Simulation summary

r2SCAN predicts that La4Mg3Co2 in P2/m has a ratio of the second-greatest to the greatest of the three principal plasma energies of 0.97, a share of sunlight that a flat surface absorbs of 40 %, a transmittance of daylight through a film 200 nm thick of 0.00 %, a plasmonic quality −ε1/ε2 at 555 nm of 0.27, a reflectance at 555 nm of 56 % and a contrast of the reflectance between polarisations at 555 nm of 1 points.
r2SCAN+rVV10 gives TiTeS in P3m1 a ratio of the second-greatest to the greatest of the three principal plasma energies of 1, a share of sunlight that a flat surface absorbs of 55 %, a transmittance of daylight through a film 10 nm thick of 38 %, a plasmonic quality −ε1/ε2 at 633 nm of 0.00, a reflectance at 633 nm of 37 % and a contrast of the reflectance between polarisations at 633 nm of 3 points.
r2SCAN predicts that SrInBi in Pnma (remark: only rough, in a semimetal) has a ratio of the second-greatest to the greatest of the three principal plasma energies of 0.83.
r2SCAN gives 1T-TaSe2 a ratio of the second-greatest to the greatest of the three principal plasma energies of 1, a share of sunlight that a flat surface absorbs of 53 %, a plasmonic quality −ε1/ε2 at 1064 nm of 0.37, a reflectance at 1064 nm of 52 % and a contrast of the reflectance between polarisations at 1064 nm of 47 points.
r2SCAN predicts that AlTi4N3 in P63/mmc has a ratio of the second-greatest to the greatest of the three principal plasma energies of 0.96, a share of sunlight that a flat surface absorbs of 39 %, a transmittance of daylight through a film 10 nm thick of 22 %, a plasmonic quality −ε1/ε2 at 633 nm of 0.35, a reflectance at 633 nm of 66 % and a contrast of the reflectance between polarisations at 633 nm of 10 points.
r2SCAN gives Mg2Au in P6222 a ratio of the second-greatest to the greatest of the three principal plasma energies of 0.78, a share of sunlight that a flat surface absorbs of 20 %, a transmittance of daylight through a film 10 nm thick of 21 %, a plasmonic quality −ε1/ε2 at 300 nm of 1.65, a reflectance at 300 nm of 68 % and a contrast of the reflectance between polarisations at 300 nm of 4 points.
r2SCAN+rVV10 gives TaC in P63/mmc a ratio of the second-greatest to the greatest of the three principal plasma energies of 1, a share of sunlight that a flat surface absorbs of 42 %, a transmittance of daylight through a film 10 nm thick of 17 %, a plasmonic quality −ε1/ε2 at 633 nm of 0.00, a reflectance at 633 nm of 56 % and a contrast of the reflectance between polarisations at 633 nm of 2 points.
r2SCAN predicts that La9Co2Pb3 in P-3m1 has a ratio of the second-greatest to the greatest of the three principal plasma energies of 0.76, a share of sunlight that a flat surface absorbs of 44 %, a transmittance of daylight through a film 200 nm thick of 0.00 %, a plasmonic quality −ε1/ε2 at 555 nm of 0.00, a reflectance at 555 nm of 47 % and a contrast of the reflectance between polarisations at 555 nm of 0 points.